| Compound | Symmetry | Case | Method | Remark | Result |
|---|---|---|---|---|---|
| Ti2Sn | P63/mmc | +3.6% shear strain between [1-100] and [0001] | r2SCAN+SOC | - | calculated bandgap energy 0.0 eV |
| Rh (111)/ZrO2 (110) (polar orthorhombic hafnia type) | - | - | r2SCAN+rVV10 | - | equilibrium interface separation deq 2.07 Å |
| Sr3AlN3 | P21/c | - | HSE06 | - | calculated bandgap energy 2.8 eV |
| MgSnSb2 | I-42d | - | r2SCAN | - | orientationally averaged static dielectric constant ε(0) 13.6; average polar optical phonon energy ħω_po 25 meV; ⟨ħω_ph⟩ 18 meV |
| Mg5Zn2Ga5 | C2/m | - | r2SCAN | - | mean Bader basin volume V_Bader of Mg 7.0 Å3; mean Bader basin volume V_Bader of Zn 21.3 Å3; mean Bader basin volume V_Bader of Ga 28.6 Å3 |
| SrAcCrO4 | I4mm | - | r2SCAN | - | AFM ordering temperature (TN) 146 K; magnetic ordering temperature in the mean-field approximation 352 K; paramagnetic Curie temperature θp -361 K; energy width of the spin-wave spectrum 62 meV; maximum magnon velocity 26 km s⁻¹ |
| Ba2RuInO6 | Fm-3m | under biaxial strain of +0.5% in the (111) plane | B1WC | not the ground state | calculated bandgap energy 2.1 eV |
| Eu2Pb | Pnma | - | r2SCAN | - | compression modulus 25 GPa |
| wurtzite-derived beta-copper gallium oxide | - | - | r2SCAN | - | me* along b 0.44 m₀; electron effective mass along the c axis 1.2 m₀; electron effective mass me* along the a direction 1.2 m₀ |
| Fm-3m Cu(111) on P42/ncm AuBr(001) | - | - | r2SCAN+rVV10 | - | shortest interatomic distance across the interface 2.84 Å; interface dipole 0.427 eV |
| HfTiCuZn | F-43m | - | r2SCAN | - | Hf 5d projected DOS at the Fermi level (states/eV per Hf atom) 0.85; Ti 3d projected DOS at the Fermi level (states/eV per Ti atom) 1.16; Cu 3d projected DOS at the Fermi level (states/eV per Cu atom) 0.14; Zn 3d projected DOS at the Fermi level (states/eV per Zn atom) 0.014 |
| Na2AuH5 | I4mm | - | HSE06 | - | calculated bandgap energy 1.7 eV |
| TlCaVO4 | P2_1/m | - | r2SCAN+rVV10 | - | NN V–O separation 1.70 Å; NN Ca–O separation 2.32 Å; NN Tl–O separation 2.60 Å |
| La4Sn2O | P2_1/m | - | r2SCAN | - | Sn 5p orbital occupancy per atom 3.0; occupied Sn 5p band center relative to the Fermi level -1.59 eV; O 2p orbital occupancy per atom 4.6; occupied O 2p band center relative to the Fermi level -5.43 eV |
| In5Al2N3As4 | R3m | - | PET-OMAD-S (machine-learned potential) | - | ΔEf 0.0 eV/atom |
| Sc3MnIr4 | P4/mmm | - | r2SCAN | metallic, and in good metals electrons carry most of the heat | B/G 2.15; longitudinal wave speed cL 4.91 km s⁻¹; transverse elastic wave velocity vt 2.63 km s⁻¹; vm 2.94 km s⁻¹; Debye temperature (ΘD) 347 K; κL,min 0.89 W/(m·K) |
| MgInVCl6 | C2 | - | r2SCAN+U+rVV10 | - | absolute value of eQV_zz/h at the indium nucleus 39.7 MHz; max. NQR freq. (In) 6.58 MHz; EFG Vzz (V) 6.33 ×10²¹ V/m²; asymmetry parameter of the electric field gradient at V 0.90; absolute value of eQV_zz/h at the vanadium nucleus 7.96 MHz; max. NQR freq. (V) 1.56 MHz |
| Y6RhS4 | Cmcm | - | r2SCAN | - | ΔEf -1.8 eV/atom |
| ordered K0.6Na0.4I | Immm | - | r2SCAN+rVV10 | - | ΔEf -1.6 eV/atom |
| Ba2ZrS4 (001) (I4/mmm) on a Zr3GeO8 (001) (I-42m) substrate | - | - | r2SCAN+rVV10 | - | ideal work of separation (W_sep) 0.90 J m-2; shortest interatomic distance across the interface 2.75 Å; interface dipole -1.41 eV |
| Y2Ni3AuSi4 | P-4m2 | - | r2SCAN | - | NN Ni–Si separation 2.26 Å; NN Au–Si separation 2.46 Å; NN Y–Si separation 3.03 Å |
| Cd4OS3 | Pmn21 | electrons | r2SCAN+SOC | - | thermopower at 600 K for a doping level of 1e+18 cm⁻³ -340 μV/K; thermopower at 600 K for a doping level of 1e+19 cm⁻³ -160 μV/K; thermopower at 600 K for a doping level of 1e+20 cm⁻³ -51 μV/K |
| KLiPaSe3 | P2_1/m | - | r2SCAN+rVV10 | - | E above hull 17 meV per atom; E_coh 4.50 eV/atom; mass density 4.96 g cm⁻³; ΔEf with SOC -1.581 eV/atom |
| AgZn2MnSe4 | I-42m | - | r2SCAN | - | resistivity–mean free path product along the worst axis 60.7 ×10⁻¹⁶ Ω m²; degree of transport spin polarisation 100 % |